Computed values

r2SCAN+rVV10 run on Hf₃Cd₃O (space group Fd3̄m) finished: unit cell volume = 1981 Å³, number of atoms in the cell = 112, volume per atom = 17.69 Å³
DFT-r2SCAN run on BaSm₂O₄ (space group Cmcm) finished: unit cell volume = 473.8 Å³, number of atoms in the cell = 28
SevenNet-0 (machine-learned potential) run on Y₃ScCu₄ (space group Im3̄m) finished: cell volume V = 321.2 Å³, number of atoms in the cell = 16, volume per atom = 20.07 Å³
PBEsol+D3(BJ) run on aluminum (space group Fm3̄m) finished: conventional cell volume (4 atoms) = 62.47 Å³
HSE06+D3 run on SrBiSe2F (space group P4/nmm) finished: unit cell volume = 240.2 Å³, number of atoms in the cell = 10, volume per atom = 24.02 Å³
r2SCAN+rVV10 run on TlBSe₃ (space group Cc) finished: cell volume V (20 atoms) = 480.6 Å³, volume per atom = 24.03 Å³
DFT-r2SCAN run on ZnGaAlO4 (space group Imma) finished: unit cell volume = 276.9 Å³, number of formula units Z = 4, volume per atom = 9.890 Å³
RPBE run on SrCu2O2 (space group I41/amd) finished: cell volume = 317.0 Å³, number of atoms in the cell = 20
PET-OMAD-S (machine-learned potential) run on MoCr₄Al (space group F4̄3m) finished: unit cell volume = 299.8 Å³, number of atoms in the cell = 24
PET-MAD-S 1.6 (machine-learned potential) run on SiSn (space group F4̄3m) finished: unit cell volume = 219.1 Å³, number of atoms in the cell = 8, volume per atom = 27.39 Å³
r2SCAN+rVV10 run on LiMoS₂ (space group P1̄) finished: unit cell volume = 243.8 Å³, number of atoms in the cell = 16
MACE-MPA-0 (machine-learned potential) run on HfNbGe₂O₈ (space group P4̄m2) finished: unit-cell volume (Z = 1) = 128.7 Å³, volume per atom = 10.73 Å³
DFT-PBEsol run on Pd₂AuIn (space group Fm3̄m) finished: volume of the conventional unit cell = 261.2 Å³, number of formula units Z = 4, volume per atom = 16.33 Å³
DFT-HSE06 run on Ca₆Pd₂SbAu₃ (space group Immm) finished: unit cell volume = 584.9 Å³, number of formula units Z = 2, volume per atom = 24.37 Å³
PET-OMat-S (machine-learned potential) run on Pb5S4Te (space group I-4m2) finished: conventional cell volume = 772.1 Å³, number of formula units Z = 2
PET-OMat-S (machine-learned potential) run on PrAuGe (space group P6₃mc) finished: unit cell volume (6 atoms) = 139.8 Å³